crystal; symmetry; method; result
MgVPt6; P4/mmm; r²SCAN; "E_hull 0.0 meV per atom; cohesive energy per atom 5.67 eV atom⁻¹; electronic DOS g(E_F) 0.80 per eV per atom; unenhanced Sommerfeld coefficient γ 15.04 mJ/(mol K²); crystallographic density D_x 17.35 g cm⁻³; E_form (SOC) -0.593 eV atom⁻¹"
Ba2IrZn; Amm2; r²SCAN; "E_hull 75 meV per atom; cohesive energy per atom 3.42 eV atom⁻¹; electronic DOS g(E_F) 0.62 per eV per atom; unenhanced Sommerfeld coefficient γ 5.88 mJ/(mol K²); crystallographic density D_x 6.99 g cm⁻³; E_form (SOC) -0.230 eV atom⁻¹"
Ti8RhBi2; C2/m; r²SCAN; "E_hull 92 meV per atom; cohesive energy per atom 4.54 eV atom⁻¹; electronic DOS g(E_F) 0.73 per eV per atom; unenhanced Sommerfeld coefficient γ 18.9 mJ/(mol K²); crystallographic density D_x 7.58 g cm⁻³; E_form (SOC) -0.203 eV atom⁻¹"
LiB15; Imma; r²SCAN; "E_hull 0.0 meV per atom; cohesive energy per atom 5.99 eV atom⁻¹; electronic DOS g(E_F) 0.02 per eV per atom; unenhanced Sommerfeld coefficient γ 0.8 mJ/(mol K²); crystallographic density D_x 2.26 g cm⁻³"
YTe2; C2/m; r2SCAN+rVV10; "E_hull 47 meV per atom; cohesive energy per atom 4.49 eV atom⁻¹; electronic DOS g(E_F) 0.10 per eV per atom; unenhanced Sommerfeld coefficient γ 0.75 mJ/(mol K²); crystallographic density D_x 6.38 g cm⁻³; E_form (SOC) -1.364 eV atom⁻¹"
Ti2VRu; P4/mmm; r²SCAN; "E_hull 0.0 meV per atom; cohesive energy per atom 5.53 eV atom⁻¹; electronic DOS g(E_F) 0.59 per eV per atom; unenhanced Sommerfeld coefficient γ 5.52 mJ/(mol K²); crystallographic density D_x 6.82 g cm⁻³"
NaPdO(AsO4); C2/c; r²SCAN; "E_hull 39 meV per atom; cohesive energy per atom 3.93 eV atom⁻¹; electronic DOS g(E_F) 0.21 per eV per atom; unenhanced Sommerfeld coefficient γ 3.84 mJ/(mol K²); crystallographic density D_x 5.00 g cm⁻³"
Zr2AgGa2; P4/mbm; r²SCAN; "E_hull 69 meV per atom; cohesive energy per atom 4.50 eV atom⁻¹; electronic DOS g(E_F) 0.53 per eV per atom; unenhanced Sommerfeld coefficient γ 6.25 mJ/(mol K²); crystallographic density D_x 7.67 g cm⁻³"